Calculated properties

PbHfO3 in C2/m, (110) surface, 7.5 Å film by PBEsol => specific surface energy 0.57 J m⁻²
yttrium palladium boride Y$_2$Pd$_6$B in P4/mmm, (112) surface plane by r2SCAN => specific surface energy 1.32 J m⁻²
Li2In4AlAs3Se4 in C2, (10-1) surface by r²SCAN+rVV10 => specific surface energy 0.75 J m⁻²
barium vanadium nitride BaVN$_3$ in Cmcm, (100) surface plane, film 6.4 angstroms in thickness by PBEsol (remark: doubtful: the cells may differ in a second way, such as a distortion that only some of them made, so their differences needn't come from the stated change) => specific surface energy 1.38 J m⁻²
ordered GaP$_{0.75}$Sb$_{0.25}$ (100) surface in I$\bar{4}$2m, film 14.0 angstroms in thickness by LDA (remark: doubtful: it includes the strain energy of another functional's geometry) => specific surface energy 1.28 J m⁻²
hafnium gallium carbide Hf$_2$GaC in P6$_3$/mmc, (11$\bar{2}$0) surface plane, film 6.5 angstroms in thickness by r2SCAN => specific surface energy 2.31 J m⁻²
bismuth manganese oxide Bi$_2$Mn$_2$O$_7$ in Fd$\bar{3}$m, (111) surface plane by r²SCAN+U (remark: may be polar) => specific surface energy 0.79 J m⁻²
niobium germanide Nb$_{19}$Ge$_5$ in P2/m, (023) surface plane by r2SCAN => specific surface energy 2.15 J m⁻²
CaGa(HAsO4)(AsO4)·2H2O in P21, (10-2) surface by r²SCAN+rVV10 => specific surface energy 0.65 J m⁻²
ScNiRu in Imma, (101) surface, ending in half a plane of Ni over Sc by r2SCAN => specific surface energy 2.17 J m⁻²
Pd-Sn compound Pd$_5$Sn in C2/m, (100) surface plane, film 12.4 angstroms in thickness by HSE12 (remark: doubtful: it includes the strain energy of another functional's geometry) => specific surface energy 1.41 J m⁻²
Mn-Ir-Al compound Mn$_4$IrAl in Amm2, (113) surface plane by r2SCAN => specific surface energy 1.69 J m⁻²
Al8O5(BO4)(BO3)3 in C2/m, (101) surface, ending in 2 O over O, half a plane of Al2O2B4, Al and 2 O by r2SCAN => specific surface energy 1.09 J m⁻²
Sr$_2$AlSbO$_6$ (114) surface in I4/m by r²SCAN+rVV10 => specific surface energy 1.84 J m⁻²
Sr$_4$Ge$_3$N$_2$ (100) surface in P2$_1$/m by r²SCAN+rVV10 => specific surface energy 0.79 J m⁻²
RuNiCu2 in R3m, (11-20) surface, 5.1 Å film by PBEsol => specific surface energy 2.45 J m⁻²
Ga$_3$B$_2$NP$_4$ (11$\bar{2}$0) surface in R3m, film 3.4 angstroms in thickness by r²SCAN+SOC (remark: doubtful: it includes the strain energy of another functional's geometry) => specific surface energy 0.56 J m⁻²
Na5Ta12N20 in C2/m, (101) surface by r2SCAN => specific surface energy 0.98 J m⁻²
lanthanum thorium germanide La$_5$Th$_3$Ge$_6$ in R3, (12$\bar{3}$2) surface plane by r2SCAN => specific surface energy 1.08 J m⁻²
TaNb$_{11}$Si$_{11}$B (110) surface in Imm2 by r2SCAN => specific surface energy 1.63 J m⁻²
barium magnesium silicide Ba$_2$Mg$_3$Si$_4$ in C2/m, (20$\bar{1}$) surface plane, terminated by Mg over Si and 2 Si by r2SCAN => specific surface energy 0.70 J m⁻²
Ru-Ir-Ni compound Ru$_4$Ir$_4$Ni in I4/mmm, (001) surface plane, film 5.6 angstroms in thickness by PBEsol => specific surface energy 3.34 J m⁻²
Pt-Ga compound Pt$_5$Ga$_3$ in Cmmm, (131) surface plane by r2SCAN => specific surface energy 1.39 J m⁻²
titanium zinc nitride Ti$_3$Zn$_2$N in P4$_1$32, (210) surface plane by r2SCAN => specific surface energy 2.19 J m⁻²